First-principles data

Within r2SCAN, SrTi2O5 (space group Cmcm) is found to have a stiffness coefficient c11 of 303 GPa, a stiffness coefficient c12 of 162 GPa, a stiffness coefficient c13 of 156 GPa, a stiffness coefficient c22 of 142 GPa, a stiffness coefficient c23 of 102 GPa and a stiffness coefficient c33 of 242 GPa.